crystal	symmetry	system	method	surface EA [eV]
Ca₅Sn₂As₆(1 0 0) slab	Pbam, No. 55	top layer a half-occupied layer of Ca, then As, from the bulk band edges	r2SCAN+rVV10	2.71
CuAu-ordered Ga2AsP	P-4m2	(100) surface, ending in GaAs over GaP, from the bulk band edges	hybrid DFT (HSE06)	3.57
La₇GdO₁₂(1 1 1) slab	I2₁2₁2₁, No. 24	top layer O, then 2 O, from the bulk band edges	hybrid DFT (HSE06)	1.00
copper iron selenide (CuFeSe₂)	P-42m, No. 111	(1 1 0) surface, top layer a half-occupied layer of FeSe, then CuSe, from the bulk band edges	hybrid DFT (HSE06)	4.64